Computed values

cubic TeTi3 (#221) was studied in r2SCAN, where its elastic constant C11 equals 119 GPa, its elastic constant C12 equals 107 GPa and its elastic constant C44 equals 88.0 GPa.
Within r2SCAN, monoclinic B3Ca4O10Tb (#8) is found to have an elastic constant C46 of 4.6 GPa.
monoclinic C6CoK2N6Na (#14) was studied in r2SCAN, where its elastic constant C46 equals 0.5 GPa.
Within r²SCAN+rVV10, monoclinic NH4Gd(C2O4)2·H2O (#13) is found to have an elastic constant C46 of 3.9 GPa.
monoclinic BiInS2 (#12) was studied in r²SCAN+rVV10, where its elastic constant C44 equals 25.9 GPa, its elastic constant C55 equals 6.4 GPa, its elastic constant C66 equals 2.7 GPa, its elastic constant C15 equals 14.6 GPa, its elastic constant C25 equals -1.0 GPa and its elastic constant C35 equals 2.7 GPa.
Within r2SCAN, monoclinic RuSi2Y2 (#12) is found to have an elastic constant C46 of -0.3 GPa.
Within r2SCAN, monoclinic NdP5 (#11) is found to have an elastic constant C44 of 35.1 GPa, an elastic constant C55 of 35.7 GPa, an elastic constant C66 of 40.4 GPa, an elastic constant C15 of -20.9 GPa, an elastic constant C25 of -3.1 GPa and an elastic constant C35 of -12.6 GPa.
Within r2SCAN, orthorhombic Cl4Na2Zn (#62) is found to have an elastic constant C44 of 9.7 GPa, an elastic constant C55 of 9.8 GPa and an elastic constant C66 of 7.6 GPa.
Within r2SCAN, monoclinic O3Y2 (#11) is found to have an elastic constant C11 of 257 GPa, an elastic constant C12 of 66.3 GPa, an elastic constant C13 of 112 GPa, an elastic constant C22 of 281 GPa, an elastic constant C23 of 88.1 GPa and an elastic constant C33 of 294 GPa.
Within r²SCAN+rVV10, triclinic C30H22Co2N4O10 (#2) is found to have an elastic constant C11 of 47.6 GPa, an elastic constant C12 of 25.1 GPa, an elastic constant C13 of 53.7 GPa, an elastic constant C22 of 30.1 GPa, an elastic constant C23 of 39.1 GPa and an elastic constant C33 of 137 GPa.
orthorhombic Al6Co5Ir (#65) was studied in r2SCAN, where its elastic constant C44 equals 154 GPa, its elastic constant C55 equals 154 GPa and its elastic constant C66 equals 117 GPa.
orthorhombic Mo2N (#60) was studied in r2SCAN, where its elastic constant C11 equals 404 GPa, its elastic constant C12 equals 270 GPa, its elastic constant C13 equals 279 GPa, its elastic constant C22 equals 499 GPa, its elastic constant C23 equals 160 GPa and its elastic constant C33 equals 455 GPa.